First-principles data

Task: estimate the r2SCAN with HSE06 band edges result for Li_Hg in orthorhombic mercury beryllium sulfide (HgBeS2) in Pna21, no. 33 (in the growth limit that most favours this defect).
Answer: formation energy in the +1 charge state with the Fermi level at the valence band maximum 0.21 eV and formation energy in the -1 charge state with the Fermi level at the valence band maximum 1.16 eV

Task: estimate the r2SCAN with HSE06 band edges result for Cu_i in beta-TeO3 (Δμ from equilibrium with the host's decomposition products) (remark: further charges may be stable).
Answer: formation energy in the +3 charge state with the Fermi level at the valence band maximum -4.54 eV, formation energy in the +2 charge state with the Fermi level at the valence band maximum -3.28 eV and formation energy in the +1 charge state with the Fermi level at the valence band maximum -0.85 eV

Q: What does r2SCAN with HSE06 band edges give for N_O in tetragonal Y2O2Te in I4/mmm, no. 139 (in the growth limit that most favours this defect)?
A: The formation energy in the +1 charge state with the Fermi level at the valence band maximum is 1.38 eV.

Q: What does r2SCAN+rVV10 with HSE06 band edges give for In on Cd's site in Cd4BeSe5 in I-4 (in the growth that favours it most)?
A: The formation energy in the +1 charge state with the Fermi level at the valence band maximum is -1.24 eV, the formation energy in the 0 charge state with the Fermi level at the valence band maximum is 0.71 eV and the formation energy in the -1 charge state with the Fermi level at the valence band maximum is 3.29 eV.

Task: estimate the r2SCAN with HSE06 band edges result for As_S in triclinic Cu3Ag3P2S8 in P1, no. 1 (1a site, fractional coordinates 0.86, 0.82, 0.28, growth limit where the defect forms most readily) (remark: further charges may be stable).
Answer: formation energy in the 0 charge state with the Fermi level at the valence band maximum 0.98 eV and formation energy in the -1 charge state with the Fermi level at the valence band maximum 2.05 eV

Task: estimate the r2SCAN with HSE06 band edges result for a vanadium-on-copper substitution in tetragonal Ga2CuAsSe2 in I-4m2, no. 119 (in the growth limit that most favours this defect) (remark: further charges may be stable).
Answer: formation energy in the +2 charge state with the Fermi level at the valence band maximum 0.49 eV and formation energy in the +1 charge state with the Fermi level at the valence band maximum 0.68 eV

Task: estimate the r2SCAN with HSE06 band edges result for H_i in monoclinic scandium tungsten nitride (ScWN3) in P21/m, no. 11 (in the growth limit that most favours this defect) (remark: further charges may be stable).
Answer: formation energy in the +1 charge state with the Fermi level at the valence band maximum -1.17 eV and formation energy in the -1 charge state with the Fermi level at the valence band maximum 3.82 eV

Task: estimate the r2SCAN with HSE06 band edges result for Ti_i in triclinic ordered Hf0.75Ti0.25O2 in P-1, no. 2 (in the growth limit that most favours this defect) (remark: further charges may be stable).
Answer: formation energy in the +4 charge state with the Fermi level at the valence band maximum -9.44 eV, formation energy in the +3 charge state with the Fermi level at the valence band maximum -7.41 eV and formation energy in the +2 charge state with the Fermi level at the valence band maximum -4.42 eV

Q: What does r2SCAN with HSE06 band edges give for H_i in tetragonal BaO2 in I4/mmm, no. 139 (Δμ from equilibrium with the host's decomposition products)?
A: The formation energy in the 0 charge state with the Fermi level at the valence band maximum is 1.83 eV and the formation energy in the -1 charge state with the Fermi level at the valence band maximum is 2.69 eV.

Q: What does r2SCAN+rVV10 with HSE06 band edges give for In_Cu in tetragonal In3CuP2Te2 in P-4m2, no. 115 (in the growth limit that most favours this defect) (remark: further charges may be stable)?
A: The formation energy in the +2 charge state with the Fermi level at the valence band maximum is -0.04 eV, the formation energy in the +1 charge state with the Fermi level at the valence band maximum is 0.74 eV and the formation energy in the 0 charge state with the Fermi level at the valence band maximum is 1.53 eV.

Q: What does r2SCAN with HSE06 band edges give for Br_Se in monoclinic Mg6Se5S in C2/m, no. 12 (at (0, 0.33, 0), Wyckoff 4g, synthesis conditions most conducive to this defect) (remark: further charges may be stable)?
A: The formation energy in the +1 charge state with the Fermi level at the valence band maximum is -1.98 eV and the formation energy in the 0 charge state with the Fermi level at the valence band maximum is 0.78 eV.

Q: What does r2SCAN with HSE06 band edges give for Cl_O in orthorhombic barium titanium oxide (BaTi2O5) in Pnma, no. 62 (4c site at fractional coordinates (0.1, 0.25, 0.92), growth optimized for forming this defect) (remark: further charges may be stable)?
A: The formation energy in the +1 charge state with the Fermi level at the valence band maximum is -2.31 eV.